Simulation summary

Boltzmann equation in r²SCAN+rVV10 run on Cu₂CdGeTeSe₃ [Cm, #8] finished: off-diagonal share of the phonon thermal conductivity at 300 K (r2SCAN including dispersion interactions) = 2.69 %, max-to-min anisotropy ratio of the phonon thermal conductivity at 300 K from r²SCAN BTE calculations = 1.22, r2SCAN BTE phonon thermal conductivity κ_ph in the direction of poorest heat conduction at 300 K = 3.30 W/mK, average frequency-normalised phonon broadening at 300 K from r2SCAN including dispersion interactions = 3.2 %, average κ_L at 300 K (BTE, r2SCAN) = 3.74 W/mK